{"compound": "orthorhombic Nb2SiP2", "space_group": "Pmmn, No. 59", "method": "r2SCAN", "total spin moment [μB per formula unit]": 0.00}
{"compound": "Ti5CN3", "space_group": "R3m", "method": "r2SCAN", "remark": "the magnetic order is undecided", "total magnetic moment per formula unit [μB]": 0.00}